Computed values

| Crystal | Symmetry | Case | Method | Remark | Result | lab value |
|---|---|---|---|---|---|---|
| Zr6CoAs2 (10-10) surface | P-62m | outermost layer Zr, subsurface As | DFT (r2SCAN) | - | out-of-plane displacement of outer zirconium atoms (positive away from the slab centre) -0.28 Å | - |
| AgBi2Se3Cl | P2_1/m | bismuth vacancy, 2e (0.19, 0.25, 0.93), under optimal growth conditions for forming this defect | r²SCAN+rVV10 with HSE06 band edges | - | formation energy at the VBM for charge state +1 1.18 eV; formation energy at the VBM for charge state -1 2.19 eV; formation energy at the VBM for charge state -3 2.86 eV | - |
| VMnRu2 | P4/mmm | - | DFT (r2SCAN) | - | reflectivity at 450 nm 65 %; reflectivity at 550 nm 65 %; reflectivity at 633 nm 66 %; reflectivity at 650 nm 65 % | - |
| Hf2GeP | P6_3/mmc | - | DFT (r2SCAN) | - | NN Hf–P separation 2.61 Å; NN Hf–Ge separation 2.74 Å | - |
| BaAu | Fm-3m | - | DFT (r2SCAN) | - | unscreened intraband plasma energy 4.28 eV; lowest-energy plasmon 2.82 eV; interband absorption edge 0.63 eV; optical transparency window width ΔE above the plasmon 0.78 eV; negative of the ratio of the real to the imaginary part of the permittivity at 633 nm 1.8; solar absorptance at zero transmittance 33 % | - |
| RuSi2O6 | P-31m | - | DFT (r2SCAN) | - | E_f -2.2 eV atom⁻¹ | - |
| ScMnO3 | P2_1/c | - | DFT (PBEsol) | not the ground state | maximum atom-resolved spin moment 3.628 Bohr magnetons | ScMnO3 (hexagonal, P63cm): ordered moment 4 μB (for Mn, 4.2 K, approximate) |
| LaSc2O2N | P-3m1 | - | DFT (r2SCAN) | - | volume per atom 13 A^3/atom | - |
| Zr2Si | I4/mcm | - | DFT (r2SCAN) | - | E_f -0.8 eV atom⁻¹ | formation enthalpy -210 kJ/mol (298 K) |
| RbHgRhCl6 | P312 | - | r²SCAN+rVV10 | - | hole effective mass m_h* in the (001) plane 6.6 m0; hole effective mass along the c axis 13 m0 | - |
| WOCl4 | I4 | - | r²SCAN0 | - | lattice constant a 8.813 Å; lattice parameter c 3.948 Å | a = 8.48, c = 3.99 Å |
| YIrP | P-6m2 | - | DFT-LDA | doubtful: it includes the strain energy of another functional's geometry | E_f -1.2 eV atom⁻¹ | - |
| rhombohedral B4C | R-3m | - | DFT (r2SCAN) | - | hole effective mass m_h* in the (001) plane 1.2 m0; hole effective mass along the c axis 0.40 m0 | - |
| C2F4 | P2_1/c | - | rev-vdW-DF2 | - | net magnetic moment μ 0.0 μB per atom | - |
| La2S3 | Pnma | - | HSEsol | - | θ_D 318 K | Debye temperature 317 K (α) |
| MgMn2O4 | P21 | - | r²SCAN+U | - | NN Mn–O separation 1.90 Å; NN Mg–O separation 2.03 Å | - |
| Ag2Au7Ga2 | Immm | - | DFT (r2SCAN) | - | imaginary part of the interband dielectric function at 3 eV 6.9; imaginary part of the interband dielectric function at 5 eV 4.9 | - |
| C13H19Cl2NO | P-1 | - | r²SCAN+rVV10 shifted to the HSE06 gap | - | refractive index at 589 nm in a direction 36° from the b axis 1.57; real part of the refractive index at 589 nm with the electric field 41° off the a axis 1.78; n(589 nm) at 54° from c 1.83 | - |
| ordered Ta0.25Nb0.75N | P2_1/m | - | DFT (r2SCAN) | - | N(E) within ~0.4 eV of E_F 0.312 states/eV per atom | - |
| CdSe2O5 | C2/c | electrons in the conduction band | HSE06 + spin-orbit coupling | - | thermopower S with 1e+18 carriers/cm³ at 600 K -662 μV/K; thermopower S with 1e+19 carriers/cm³ at 600 K -464 μV/K; thermopower S with 1e+20 carriers/cm³ at 600 K -269 μV/K; thermopower S with 1e+21 carriers/cm³ at 600 K -101 μV/K | - |
| Ba3Mg8Ag3 | Immm | - | DFT (r2SCAN) | - | spectral width of the hyperbolic regime 0.00 eV; mean imaginary dielectric constant ε₂ due to interband transitions at wavelengths of 800 to 2500 nm 41 | - |
| CdInAsS | R3m | - | hybrid DFT (HSE06) | - | high-frequency dielectric constant ε_∞ 7.85; refractive index (RI) 2.80; optical birefringence 0.175; normal-incidence reflectivity from ε_∞ 0.225; electronic polarizability volume 17.7 Å³ per formula unit | - |
| Sr2GaSbO6 | I4/m | - | r²SCAN + spin-orbit coupling | - | spin-orbit-induced spin splitting in the valence band 0.00 meV; linear spin-splitting coefficient for holes 0.00 eV Å; conduction-band spin splitting 0.00 meV; conduction-band spin-splitting coefficient α 0.00 eV Å | - |
| Zr5Si3N | P6_3/mcm | - | DFT (r2SCAN) | - | imaginary part of the interband dielectric function at 0.5 eV 42; imaginary part of the interband dielectric function at 0.75 eV 33; imaginary part of the interband dielectric function at 1 eV 26; imaginary part of the interband dielectric function at 1.25 eV 20; imaginary part of the interband dielectric function at 1.5 eV 17; imaginary part of the interband dielectric function at 2 eV 19 | - |